MS-B86bl gives BaYCu2Si2 (P-3m1) a formation energy per atom of -0.44 eV atom⁻¹.
r²SCAN gives Pr5Sn3 (P6_3/mcm, #193) (ISPIN = 1) a formation energy per atom of -0.81 eV atom⁻¹.
LDA gives V3Se4 (C2/m, #12) (remark: not the ground state; doubtful: it includes the strain energy of another functional's geometry) a formation energy per atom of -0.77 eV atom⁻¹.
r²SCAN predicts that Mg2PdIn2 (I4/mmm, #139) has a formation energy per atom of -0.34 eV atom⁻¹.
r²SCAN gives CrMnPt6 (P-6m2, #187) a formation energy per atom of -0.35 eV atom⁻¹.
r²SCAN gives V2Ir3 (I4/mmm, #139) a formation energy per atom of -0.29 eV atom⁻¹.
r2SCAN+U predicts that NiCr3P6Te2O24 (P1, #1) has a formation energy per atom of -2.11 eV atom⁻¹.
r²SCAN gives Sc2Ti (C2/m) a formation energy per atom of 0.06 eV atom⁻¹.
r²SCAN predicts that Rh2CuAl4 (P4/mmm, #123) has a formation energy per atom of -0.70 eV atom⁻¹.
r²SCAN gives Ba2Al4Ge3Si (P-4m2, #115) a formation energy per atom of -0.34 eV atom⁻¹.
r²SCAN predicts that Al3C2N (P3m1, #156) has a formation energy per atom of -0.58 eV atom⁻¹.
r²SCAN gives Ca2ScNi9 (R-3m) a formation energy per atom of -0.18 eV atom⁻¹.